Simulation summary

compound	space group	case	functional	remark	result
Hf4S	P2/c	-	r2SCAN	-	resistivity times mean free path along worst axis 29.4 ×10⁻¹⁶ Ω m²
Mg6Ge2Si	Immm	holes	HSE06 + SOC	-	highest power factor over relaxation time (300 K) 16 ×10¹⁰ W/(m K² s); highest power factor over relaxation time (600 K) 47 ×10¹⁰ W/(m K² s); highest power factor over relaxation time (900 K) 85 ×10¹⁰ W/(m K² s)
amorphous C:H (7 at.% H, density 2.408 g/cm³)	-	-	r2SCAN+rVV10	a learned potential made the glass; this method failed its lab check; its conductivities tend to be low	Allen-Feldman thermal conductivity (100 K) 0.441 W/(m K); Allen-Feldman thermal conductivity (150 K) 0.814 W/(m K); Allen-Feldman thermal conductivity (200 K) 1.19 W/(m K); Allen-Feldman thermal conductivity (250 K) 1.53 W/(m K); Allen-Feldman thermal conductivity (400 K) 2.28 W/(m K); Allen-Feldman thermal conductivity (500 K) 2.59 W/(m K)
Cu₆InGa	Pmm2	-	r2SCAN	-	permittivity at 633 nm (ε1) -13; permittivity at 633 nm (ε2) 4.0
CuSbS₃	R3̄	sulfur-on-antimony antisite defect, at the allowed chemical potentials that minimize its formation energy	r2SCAN+rVV10 with HSE06 band edges	-	formation energy with Fermi level at valence band top (charge -1) 2.63 eV
Cd₅Se₄S	P3m1	-	r2SCAN and r2SCAN+rVV10	-	electronic permittivity 6.19; ionic permittivity 3.29; refractive index 2.49; birefringence 0.010; reflectance below the gap 0.182; electronic polarisability 41.9 Å³ per formula unit
Sc₃Pd₂Zn₃	P6̄2m	-	LDA	-	density of states within about 0.2 eV of the Fermi level 0.660 states/eV per atom
NiSn(SO₄)₂ (001)	C2/m	half a plane of Sn termination above O, from the bulk band edges	r2SCAN+U	-	surface electron affinity 2.60 eV